Calculated properties

r2SCAN meta-GGA gives Ta₃K₃Si₂O₁₃ [P-62m] an average on-site force constant of K of 42 N/m, an average on-site force constant of Ta of 498 N/m, an average on-site force constant of Si of 760 N/m and an average on-site force constant of O of 275 N/m.
r2SCAN+rVV10 predicts that In₃Bi₃S₈ [R-3m] has an electron occupation of the 3p subshell per sulfur atom of 4.6 and a S 3p-band center vs. EF (occupied states) of -4.07 eV.
r2SCAN+rVV10 predicts that Sn₅InTe₆ [C2/m] has an ωp of 2.99 eV, an RMS Fermi velocity of 5.88 ×10⁵ m/s, a ρλ of 35.2 ×10⁻¹⁶ Ω m², a minimum plasma frequency of 2.83 eV, a Drude plasma energy (maximum over directions) of 3.17 eV and a product of bulk resistivity and mean free path (ρ0λ) along the optimal axis of 31.3 ×10⁻¹⁶ Ω m².
WC gives ordered Ba₀.₅Ca₀.₅ [Cmmm] a minimum optical phonon frequency ω_min at the Γ point (imaginary modes negative) of 63.35 cm-1.
r2SCAN+U gives VCs₂F₄ [I4/mmm] a zz component of the Cs electric-field-gradient tensor in its principal axis system of 1.82 ×10²¹ V/m², a ηQ(Cs) of 0.00, an absolute value of the nuclear quadrupole coupling constant of cesium of 0.151 MHz, a highest zero-field quadrupole resonance frequency of the Cs nuclei of 0.032 MHz, a zz component of the V electric-field-gradient tensor in its principal axis system of -2.77 ×10²¹ V/m² and a ηQ(V) of 0.00.
HSE06 hybrid DFT gives O on the N site in beta-niobium(V) oxynitride a (+/0) CTL above the VBM of 2.74 eV and a (+/0) CTL below the CBM of 0.02 eV.
r2SCAN+rVV10 with HSE06 band edges gives N on Se's site in Cu2CdGeTe2Se2 [Fmm2] (in the growth that favours it most) a midgap formation energy of 2.63 eV.
HSE06 with spin–orbit coupling gives BeAs₂ [C2/c] a S_undoped(600 K) with DOS scattering of 593 μV/K and a S_undoped(900 K) with DOS scattering of 356 μV/K.